With SOGGA11, we obtain for cubic Nb$_2$MoIr (Fm$\bar{3}$m) a cell volume V of 259.8 Å³ and a number of formula units Z of 4.